At the HSE06 hybrid DFT level, silicon substituting for nitrogen in C28H16Cu2FeN12 (#2) (Wyckoff position 2i (0.12, 0.09, 0.86)) shows an ε(0/−) − E_v of 1.71 eV and an E_c − ε(0/−) of 1.01 eV.